{"compound": "amorphous Zn75Sn25 oxide", "method": "r²SCAN+rVV10", "remark": "a learned potential made the glass; this method failed its lab check; its conductivities tend to be low", "Allen-Feldman thermal conductivity (600 K) [W/(m K)]": 0.869}
{"compound": "amorphous Zn18.5Si11.1W7.4O63", "method": "r²SCAN+rVV10", "remark": "a learned potential made the glass; this method failed its lab check; its conductivities tend to be low", "Allen-Feldman thermal conductivity (100 K) [W/(m K)]": 0.329, "Allen-Feldman thermal conductivity (150 K) [W/(m K)]": 0.416, "Allen-Feldman thermal conductivity (200 K) [W/(m K)]": 0.471, "Allen-Feldman thermal conductivity (250 K) [W/(m K)]": 0.509, "Allen-Feldman thermal conductivity (400 K) [W/(m K)]": 0.577, "Allen-Feldman thermal conductivity (500 K) [W/(m K)]": 0.601}
{"compound": "amorphous germanium-tellurium-selenium (8 at.% Ge, 27 at.% Te and 65 at.% Se)", "method": "r²SCAN+rVV10", "remark": "a learned potential made the glass; this method failed its lab check; its conductivities tend to be low", "Allen-Feldman thermal conductivity (100 K) [W/(m K)]": 0.122, "Allen-Feldman thermal conductivity (150 K) [W/(m K)]": 0.127, "Allen-Feldman thermal conductivity (200 K) [W/(m K)]": 0.129, "Allen-Feldman thermal conductivity (250 K) [W/(m K)]": 0.129, "Allen-Feldman thermal conductivity (400 K) [W/(m K)]": 0.130, "Allen-Feldman thermal conductivity (500 K) [W/(m K)]": 0.131}
{"compound": "amorphous antimony-selenium (48 at.% Sb and 52 at.% Se)", "method": "r²SCAN+rVV10", "remark": "a learned potential made the glass; this method failed its lab check; its conductivities tend to be low", "Allen-Feldman thermal conductivity (100 K) [W/(m K)]": 0.154, "Allen-Feldman thermal conductivity (150 K) [W/(m K)]": 0.163, "Allen-Feldman thermal conductivity (200 K) [W/(m K)]": 0.167, "Allen-Feldman thermal conductivity (250 K) [W/(m K)]": 0.169, "Allen-Feldman thermal conductivity (400 K) [W/(m K)]": 0.172, "Allen-Feldman thermal conductivity (500 K) [W/(m K)]": 0.172}
{"compound": "amorphous hafnium lanthanum yttrium oxynitride (La/(Hf+La+Y) = 0.23, Y/(Hf+La+Y) = 0.07, N/(N+O) = 0.43)", "method": "r²SCAN+rVV10", "remark": "a learned potential made the glass; this method failed its lab check; its conductivities tend to be low", "Allen-Feldman thermal conductivity (600 K) [W/(m K)]": 0.857}
{"compound": "amorphous Al14.8Sn14.8In7.4O63", "method": "r²SCAN+rVV10", "remark": "a learned potential made the glass; this method failed its lab check; its conductivities tend to be low", "Allen-Feldman thermal conductivity (600 K) [W/(m K)]": 1.01}
{"compound": "amorphous Al51Hf26Y23 oxide", "method": "r²SCAN+rVV10", "remark": "a learned potential made the glass; this method failed its lab check; its conductivities tend to be low", "Allen-Feldman thermal conductivity (100 K) [W/(m K)]": 0.397, "Allen-Feldman thermal conductivity (150 K) [W/(m K)]": 0.575, "Allen-Feldman thermal conductivity (200 K) [W/(m K)]": 0.711, "Allen-Feldman thermal conductivity (250 K) [W/(m K)]": 0.813, "Allen-Feldman thermal conductivity (400 K) [W/(m K)]": 0.983, "Allen-Feldman thermal conductivity (500 K) [W/(m K)]": 1.04}
{"compound": "amorphous Si19.3La14.3Ti2.1O64.3", "method": "r²SCAN+rVV10", "remark": "a learned potential made the glass; this method failed its lab check; its conductivities tend to be low", "Allen-Feldman thermal conductivity (600 K) [W/(m K)]": 0.748}
{"compound": "amorphous Al53Mg47 oxynitride with 7% N", "method": "r²SCAN+rVV10", "remark": "a learned potential made the glass; this method failed its lab check; its conductivities tend to be low", "Allen-Feldman thermal conductivity (100 K) [W/(m K)]": 0.605, "Allen-Feldman thermal conductivity (150 K) [W/(m K)]": 0.944, "Allen-Feldman thermal conductivity (200 K) [W/(m K)]": 1.19, "Allen-Feldman thermal conductivity (250 K) [W/(m K)]": 1.36, "Allen-Feldman thermal conductivity (400 K) [W/(m K)]": 1.64, "Allen-Feldman thermal conductivity (500 K) [W/(m K)]": 1.73}
{"compound": "amorphous Nb8.8Pb5.4Te19.5O66.3", "method": "r²SCAN+rVV10", "remark": "a learned potential made the glass; this method failed its lab check; its conductivities tend to be low", "Allen-Feldman thermal conductivity (100 K) [W/(m K)]": 0.295, "Allen-Feldman thermal conductivity (150 K) [W/(m K)]": 0.384, "Allen-Feldman thermal conductivity (200 K) [W/(m K)]": 0.446, "Allen-Feldman thermal conductivity (250 K) [W/(m K)]": 0.490, "Allen-Feldman thermal conductivity (400 K) [W/(m K)]": 0.563, "Allen-Feldman thermal conductivity (500 K) [W/(m K)]": 0.586}
{"compound": "amorphous Si17.8Al13.3P3.8O65.1", "method": "r²SCAN+rVV10", "remark": "a learned potential made the glass; this method failed its lab check; its conductivities tend to be low", "Allen-Feldman thermal conductivity (100 K) [W/(m K)]": 0.456, "Allen-Feldman thermal conductivity (150 K) [W/(m K)]": 0.648, "Allen-Feldman thermal conductivity (200 K) [W/(m K)]": 0.785, "Allen-Feldman thermal conductivity (250 K) [W/(m K)]": 0.885, "Allen-Feldman thermal conductivity (400 K) [W/(m K)]": 1.06, "Allen-Feldman thermal conductivity (500 K) [W/(m K)]": 1.12}
{"compound": "amorphous Hf82Al18 oxynitride with 14% N", "method": "r²SCAN+rVV10", "remark": "a learned potential made the glass; this method failed its lab check; its conductivities tend to be low", "Allen-Feldman thermal conductivity (600 K) [W/(m K)]": 0.969}
{"compound": "amorphous Hf21.5La11.6Sr3.3O63.6", "method": "r²SCAN+rVV10", "remark": "a learned potential made the glass; this method failed its lab check; its conductivities tend to be low", "Allen-Feldman thermal conductivity (100 K) [W/(m K)]": 0.401, "Allen-Feldman thermal conductivity (150 K) [W/(m K)]": 0.535, "Allen-Feldman thermal conductivity (200 K) [W/(m K)]": 0.630, "Allen-Feldman thermal conductivity (250 K) [W/(m K)]": 0.696, "Allen-Feldman thermal conductivity (400 K) [W/(m K)]": 0.796, "Allen-Feldman thermal conductivity (500 K) [W/(m K)]": 0.826}
{"compound": "amorphous Si23Al4.6Y4.6B3.2O64.6", "method": "r²SCAN+rVV10", "remark": "a learned potential made the glass; this method failed its lab check; its conductivities tend to be low", "Allen-Feldman thermal conductivity (600 K) [W/(m K)]": 0.979}
{"compound": "amorphous Si19.4Al12.7La5.2O56.4N6.3", "method": "r²SCAN+rVV10", "remark": "a learned potential made the glass; this method failed its lab check; its conductivities tend to be low", "Allen-Feldman thermal conductivity (100 K) [W/(m K)]": 0.396, "Allen-Feldman thermal conductivity (150 K) [W/(m K)]": 0.567, "Allen-Feldman thermal conductivity (200 K) [W/(m K)]": 0.691, "Allen-Feldman thermal conductivity (250 K) [W/(m K)]": 0.781, "Allen-Feldman thermal conductivity (400 K) [W/(m K)]": 0.940, "Allen-Feldman thermal conductivity (500 K) [W/(m K)]": 0.996}
{"compound": "amorphous Hf50Y39Si11 oxynitride with 13% N", "method": "r²SCAN+rVV10", "remark": "a learned potential made the glass; this method failed its lab check; its conductivities tend to be low", "Allen-Feldman thermal conductivity (600 K) [W/(m K)]": 0.907}
{"compound": "amorphous Al27.9Si8.5Ba2.3O61.2", "method": "r²SCAN+rVV10", "remark": "a learned potential made the glass; this method failed its lab check; its conductivities tend to be low", "Allen-Feldman thermal conductivity (600 K) [W/(m K)]": 1.36}
{"compound": "amorphous Hf17.3Ti16O66.7", "method": "r²SCAN+rVV10", "remark": "a learned potential made the glass; this method failed its lab check; its conductivities tend to be low", "Allen-Feldman thermal conductivity (100 K) [W/(m K)]": 0.413, "Allen-Feldman thermal conductivity (150 K) [W/(m K)]": 0.598, "Allen-Feldman thermal conductivity (200 K) [W/(m K)]": 0.741, "Allen-Feldman thermal conductivity (250 K) [W/(m K)]": 0.847, "Allen-Feldman thermal conductivity (400 K) [W/(m K)]": 1.02, "Allen-Feldman thermal conductivity (500 K) [W/(m K)]": 1.08}